| formula | symmetry | functional | remark | result |
|---|---|---|---|---|
| ScPd3Al2 | #123 | r2SCAN meta-GGA | metallic, and in good metals electrons carry most of the heat | electronic thermal conductivity from the Wiedemann–Franz law at 300 K 56 W/mK; ratio of bulk to shear moduli (K/G) 3.09; compressional wave velocity 5.32 km/s; v_t 2.53 km/s; Debye sound velocity v_D 2.85 km/s; Debye characteristic temperature 341 K; minimum lattice contribution to the thermal conductivity 0.94 W/mK |
| Ca3Rh2(SeO3)6 | #167 | r2SCAN meta-GGA | - | m* of holes parallel to the (001) plane 5.5 m₀; hole effective mass along the c axis 8.3 m₀ |
| SrAgZn2F8 | #82 | r²SCAN shifted to the HSE06 gap | - | refractive index n (λ → ∞) 1.65; clamped-ion dielectric permittivity ε(∞) 2.71; index of refraction at 589 nm 1.79; birefringence Δn at long wavelengths 0.071; optical birefringence at 589 nm 0.119; direct absorption edge (α = 1 μm⁻¹) 2.31 eV |
| Sr2Ca3Ge4 | #14 | r2SCAN meta-GGA | - | DOS at the Fermi level 0.82 per eV per atom |